## hexagonal gallium nitride, pair made of Ga-site Sc and Ga-site Cd
HSE06 results
E_bind ((Cd_{Ga}–Sc_{Ga})⁰ formed from Cd_{Ga}⁰ + Sc_{Ga}⁰, isolated defects minus complex): 0.04 eV
E_bind ((Cd_{Ga}–Sc_{Ga})⁻ formed from Cd_{Ga}⁻ + Sc_{Ga}⁰, isolated defects minus complex): 0.06 eV

## C₁₀H₁₉Br₂N₃ (P2₁)
r²SCAN+rVV10 results
valence-band separation E_v1 − E_v2: 0.00 eV

## CuAu₆ (P4/mmm)
r2SCAN results
rigidity modulus: 19.3 GPa
elastic modulus: 55.2 GPa
lateral contraction ratio ν: 0.43
ρ: 16.4 g cm⁻³
hydrostatic bulk modulus: 137 GPa
A_U: 15

## PdPt2Al6 (P-3m1)
r2SCAN results
ρ: 7.09 g cm⁻³
decomposition energy ΔE_d (compound minus competing phases): 16 meV/atom
cohesion energy: 4.97 eV/atom
DOS at E_F: 0.37 per eV per atom

## Rh₄BiSb₁₂ (Im-3)
r2SCAN results
N(E_F): 0.26 per eV per atom

## thiospinel CuRh₂S₄
AM05 results
compressional wave velocity v_p: 5.43 km s⁻¹
transverse sound velocity v_t: 2.48 km s⁻¹
T_D: 326 K

## SrVOSe2 (C2/m), (001) surface, ending in Se over V
r2SCAN results
E_vac − E_F: 5.61 eV

## BiSb₃Te₆ (Imm2), (100) facet, slab thickness = 8.7 Å
r2SCAN results
E_vac − E_F: 4.39 eV

## Zr2CoNi (P21/m), at 12 GPa
WC results
N(E) within ~0.2 eV of E_F: 0.766 states/eV per atom

## TiTaBi₂ (P4bm)
r²SCAN+rVV10 results
ΔH_f: -0.10 eV/atom

## ordered Hf₀.₂₅Ti₀.₇₅O₂ (Cm)
r2SCAN results
hole conductivity effective mass (directional harmonic mean): 2.671 mₑ

## double perovskite strontium aluminum niobate, +1% biaxial strain parallel to (001)
r2SCAN results
ρ: 5.427 g cm⁻³
nearest-neighbor distance averaged over all atoms: 2.092 angstrom
minimum distance from O to its nearest neighbors: 1.892 angstrom
maximum first-shell O–neighbour separation r_max: 1.996 angstrom
out-of-plane strain ε_⊥ for the (001) orientation: -0.705 %

## HfZr₂C₃ (P-3m1)
r2SCAN results
worst-axis resistivity scaling figure of merit ρ_0 × λ: 31.2 ×10⁻¹⁶ Ω m²

## diamond cubic Si (Fd-3m), Se on Si's site next to Zn on Si's site
HSE06 results
remark: shallow levels aren't counted
highest charge state in which the defect is stable: 1 e
most negative thermodynamically stable charge state: 0 e

## Au₃SnP₇ (P2₁/m)
r2SCAN results
distance to the convex hull: 0.0 meV/atom
cohesion energy: 3.52 eV/atom
ρ: 7.19 g cm⁻³
ΔE_f with SOC: -0.149 eV/atom

## Ra₂AlAmO₅ (P2₁)
r2SCAN results
net spin moment: 0.67 μ_B/atom

## C2221 Y3TaO7(100) on Fd-3m Gd2Sn2O7(110)
r²SCAN+rVV10 with HSE06 band edges results
remark: 4f levels left out
barrier height for holes going from Y₃TaO₇ to Gd₂Sn₂O₇: 0.703 eV
barrier height for electrons going from Gd₂Sn₂O₇ to Y₃TaO₇: 1.21 eV

## Hf2Ni (I4/mcm)
r2SCAN results
phonon energy at which the cumulative resistivity at 77 K reaches 50% of its total: 8.8 meV

## IrSbTe (P2₁3)
r2SCAN results
conduction-band effective mass: 1.10 mₑ

## CuAu(101) bonded to anti-anatase-type Mo₂N(101)
r²SCAN+rVV10 results
separation work: 2.23 J/m^2
W_adh (upper limit 2 × metal surface energy): 2.23 J/m^2
Young's contact angle: 54 deg
interfacial separation: 2.05 angstrom

## Sr2Au4Zn5 (Fmmm)
r2SCAN results
PDOS(E_F) of strontium 4d orbitals per eV per atom of Sr: 0.69
PDOS(E_F) of gold 5d orbitals per eV per atom of Au: 0.055
PDOS(E_F) of zinc 3d orbitals per eV per atom of Zn: 0.007

## Y₃Ni₄Sn₁₃ (Pm-3n)
r²SCAN+U results
ρ: 7.76 g cm⁻³
DOS at E_F: 0.48 per eV per atom

## Y2Pd2Cu15 (R-3m)
r2SCAN results
mean Bader basin volume V_Bader of Y: 14.9 Å^3
mean Bader basin volume V_Bader of Pd: 16.6 Å^3
mean Bader basin volume V_Bader of Cu: 13.2 Å^3

## Pd₂S₃ (Cmcm)
HSE06 results
theoretical E_g^dir: 1.11 eV
theoretical energy gap including spin-orbit interaction: 1.08 eV

## Li3Sc(BO3)2 (P21/c)
r2SCAN results
principal EFG component V_zz at the Sc site: -2.36 ×10²¹ V/m²
EFG asymmetry (Sc): 0.47
absolute value of eQV_zz/h at the scandium nucleus: 12.5 MHz
highest ν_NQR(Sc): 2.63 MHz
principal EFG component V_zz at the B site: 2.76 ×10²¹ V/m²
EFG asymmetry (B): 0.04

## Ca2VO4Cl (Pbcm)
r2SCAN results
hole mass along the b-axis: 0.76 mₑ
c-axis hole effective mass: 26 mₑ

## K₂NaRhCl₆ (P-3m1)
r²SCAN+rVV10 results
distance to the convex hull: 17 meV/atom
cohesion energy: 3.39 eV/atom
ρ: 2.63 g cm⁻³

## 4H-SiC (P63mc), Ba on C's site, site 2b at 1/3 2/3 0.44
HSE06 results
remark: further charges may be stable
zero-phonon energy for hole capture at a centre of charge +1: 1.86 eV
lattice reorganization energy λ (h⁺ capture, initial q = +1): 0.19 eV
average phonon energy for hole capture in charge state +1: 80 meV
lower bound on the HR factor for hole capture at charge +1: 2.3
classical hole capture barrier (q = +1): 3.74 eV
peak photon energy emitted if hole capture by the +1 charge state is radiative: 1.67 eV

## Ir₄Si₅(001) on a Cu₂CdSiTe₄(103) substrate, lattice match 2
r²SCAN+rVV10 results
minimum interfacial distance: 2.29 angstrom
interface dipole: 0.224 eV

## elpasolite K2NaScF6 (Fm-3m)
HSE06 results
high-frequency relative permittivity: 1.97
refraction index: 1.40
birefringence magnitude: 0.000
below-gap reflectance: 0.028
electronic dipole polarizability: 8.77 Å³ per formula unit

## ordered Hf₀.₅Zr₀.₅S₀.₇₅Se₁.₂₅ (P1), Se-site As (site 4 of 5), sublattice concentration 1/10
B1WC results
remark: doubtful: a missing or small moment may come from starting with too little spin, or none
theoretical largest energy gap near the Fermi level: 0.231 eV
theoretical occupied-unoccupied gap: 0.000 eV
total spin moment m_s of the cell: 0.000 μB
maximum local spin moment: 0.000 μB

## alpha-strontium cyanamide, free holes
HSE06 with spin–orbit coupling results
Seebeck coefficient (1e+18 cm⁻³ doping, 300 K): 612 μV K⁻¹
Seebeck coefficient (1e+19 cm⁻³ doping, 300 K): 414 μV K⁻¹
Seebeck coefficient (1e+20 cm⁻³ doping, 300 K): 219 μV K⁻¹
Seebeck coefficient (1e+21 cm⁻³ doping, 300 K): 93 μV K⁻¹